Computed values

crystal & symmetry & method & remark & net magnetic moment [μB/formula unit] \\
\hline
magnesium manganese chromium oxide Mg2Mn2CrO8 & Cm, #8 & r2SCAN+U & the magnetic order is undecided & 8.00 \\